Formula  Symmetry  Method  Result
tetragonal ordered Ca$_3$Mg$_{0.5}$Cd$_{1.5}$In  I4mm  HSE  unit cell volume 699.5 Å³; number of atoms in the cell 24
tetragonal RhNdSi$_3$  I4mm  r²SCAN  cell volume 174.2 Å³; number of formula units Z 2
Gd2BiO2  I4/mmm  HSE  volume of the unit cell (10 atoms) 209.2 Å³; volume per atom 20.92 Å³
trigonal Zr$_3$S$_4$Te$_2$  P-3m1  LDA  cell volume (Z = 1) 210.2 Å³
TiSnS3Se  P3m1  PBE+D3(BJ)  volume of the conventional unit cell (6 atoms) 126.2 Å³; volume per atom 21.03 Å³
monoclinic GaCuO  C2/m  r²SCAN  cell volume 1643 Å³; number of atoms in the cell 144; volume per atom 11.41 Å³
UFe4C4  I4/m, tetragonal  SevenNet-0 (machine-learned potential)  unit-cell volume 183.2 Å³; number of formula units Z 2
tetragonal CdCl$_2$  I-42d  r2SCAN+rVV10  conventional cell volume 337.7 Å³; number of atoms in the cell 12